Compound  Space group  Functional  Remark  Result
Cu3Rh  P63/mmc  PET-OMAD-S (machine-learned potential)  -  volume of the unit cell (8 atoms) 95.70 Å³
La8GeBi3Te4  R-3m  r²SCAN+rVV10  -  volume of the unit cell (hexagonal axes) 1655 Å³; number of atoms in the cell 48
Zr3S4Se2  C2/m  PBE+D3(BJ)  -  volume of the unit cell 409.2 Å³; number of formula units Z 2
In6Ga6Te2SSe9  P31m  PBE+D3(BJ)  -  volume of the unit cell (Z = 1) 668.0 Å³
ordered Ti2Mo0.5W0.5C2  Pm  hybrid DFT (HSE06)  -  volume of the unit cell 114.3 Å³; number of atoms in the cell 10; volume per atom 11.43 Å³
chalcopyrite BeSnP2  -  SevenNet-0 (machine-learned potential)  -  volume of the unit cell 320.8 Å³; number of atoms in the cell 16; volume per atom 20.05 Å³
HfPt3In5  P3m1  DFT (r2SCAN)  -  volume of the unit cell 195.9 Å³; number of atoms in the cell 9
MnFe  Pm-3m  DFT-PBEsol  -  volume of the unit cell (Z = 1) 21.34 Å³
V4N  Pm-3m  DFT-PBEsol  -  volume of the unit cell 58.59 Å³; number of atoms in the cell 5
wurtzite InP  P63mc  DFT-PBE  -  volume of the unit cell (4 atoms) 105.3 Å³
Y7Ir2Te2  Imm2  DFT (r2SCAN)  -  volume of the unit cell 594.9 Å³; number of formula units Z 2
Tl4HgI6  P4/mnc  r²SCAN+rVV10  -  volume of the unit cell (Z = 2) 807.4 Å³
Cu5PtNi2  I4/mmm  DFT-PBEsol  -  volume of the unit cell 185.1 Å³; number of formula units Z 2
Cu2SnAs2  I-42d  PBEsol+D3  -  volume of the unit cell 397.1 Å³; number of atoms in the cell 20
Zr2O  Pnnm  MACE-MPA-0 (machine-learned potential)  doubtful: it relaxed to a cell whose proportions differ from the given one's by over 8%  volume of the unit cell 98.82 Å³; number of formula units Z 2; volume per atom 16.47 Å³
AlReO4  P21/c  DFT (r2SCAN)  -  volume of the unit cell 232.3 Å³; number of atoms in the cell 24
ScRu4Sn3  I4/mmm  DFT (r2SCAN)  -  volume of the unit cell 259.8 Å³; number of formula units Z 2
Mg4Ni  I4/m  DFT (r2SCAN)  -  volume of the unit cell (10 atoms) 185.9 Å³
Sc5HfAg4  P4/mmm  DFT-PBEsol  -  volume of the unit cell 198.9 Å³; number of atoms in the cell 10
LaBiO3  R3c  DFT-PBEsol  -  volume of the unit cell (hexagonal axes, Z = 6) 499.1 Å³; volume per atom 16.64 Å³
YTi2Co2  Fmmm  MACE-MPA-0 (machine-learned potential)  -  volume of the unit cell 344.0 Å³; number of atoms in the cell 20
CdIn2Te4  Ama2  DFT-PBE  -  volume of the unit cell (28 atoms) 1048 Å³
SrCaSi  Pnma  DFT-PBEsol  -  volume of the unit cell 351.0 Å³; number of formula units Z 4
Zr2GaSb3  P-4m2  DFT-PBEsol  -  volume of the unit cell (Z = 1) 131.2 Å³
willemite-II Si3N4  -  TPSS  -  volume of the unit cell 270.4 Å³; number of atoms in the cell 28; volume per atom 9.658 Å³
CsB3S5  P1  mBEEF  -  volume of the unit cell 221.0 Å³; number of formula units Z 1
Mo10CuNiAl4  I-42m  DFT-PBEsol  -  volume of the unit cell (32 atoms) 465.7 Å³
Rh3PO7  R3m  DFT-PBEsol  -  volume of the unit cell (hexagonal axes, 33 atoms) 405.2 Å³
Hf2ReRh  P4/mmm  PET-OMat-S (machine-learned potential)  -  volume of the unit cell (Z = 1) 69.92 Å³
zinc-blende AlAs  -  DFT-PBE  -  volume of the unit cell 188.7 Å³; number of formula units Z 4; volume per atom 23.59 Å³
Rb3Sb2Cl9  P-3m1  r²SCAN+rVV10  -  volume of the unit cell (Z = 1) 429.5 Å³
B2S3  P3121  DFT (LDA)  -  volume of the unit cell (Z = 3) 250.1 Å³